Calculations on tetragonal FeCoPd<sub>2</sub> [P4/mmm] with DFT (r2SCAN) yield a unit cell volume (4 atoms) of 53.72 Å³. With MACE-MPA-0 (a learned potential that was trained on PBE), at its own relaxed structure and not DFT's, we obtain for cubic Fe<sub>2</sub>MnGa [Fm-3m] (remark: in space group I4/mmm) a unit cell volume (Z = 4) of 195.4 Å³ and a volume per atom of 12.21 Å³. With DFT (r2SCAN), we obtain for MgF2 [Pa-3] a unit cell volume (12 atoms) of 120.2 Å³. With PBE+D3, we obtain for rutile germanium(IV) oxide [P4<sub>2</sub>/mnm] a cell volume V (6 atoms) of 59.37 Å³.